wurtzite boron phosphide; PET-OMAD-S (machine-learned potential); unit-cell volume: 46.23 Å³; number of formula units Z: 2; volume per atom: 11.56 Å³